[r2SCAN+rVV10] K₇Rb₂Cl₁₁ in P2/m, no. 10: cell volume = 661.2 Å³, number of formula units Z = 1, volume per atom = 33.06 Å³